Calculated properties

crystal; space group; theory; result
LaAl₄; I4/mmm, No. 139; r²SCAN; "specific heat c at T = 300 K 0.476 J/(g K); electronic contribution to the heat capacity 1.5 J/(mol K)"
ZrRu₃C; Pm3̄m, No. 221; r²SCAN; "lattice vibrational entropy at 50 K 6.5 J/(mol K); lattice vibrational entropy at 100 K 34.5 J/(mol K); lattice vibrational entropy at 200 K 89.5 J/(mol K); lattice vibrational entropy at 298 K 129.5 J/(mol K); lattice vibrational entropy at 600 K 209.0 J/(mol K); lattice vibrational entropy at 1000 K 271.0 J/(mol K)"
NiAg2Sn2; P-6m2; PBEsol+DMFT; Sommerfeld coefficient 4.790 mJ/(mol K²)
ordered Ba₀.₁₂₅Sr₀.₅Ca₀.₃₇₅; P4/nmm, No. 129; r²SCAN; "energy above the hull (EAH) 22 meV/atom; cohesive energy of the solid 1.92 eV/atom; electronic density of states at the Fermi level N(E_F) 0.56 per eV per atom; bare linear specific-heat coefficient γ_b 1.31 mJ/(mol K²); calculated density 2.42 g cm⁻³"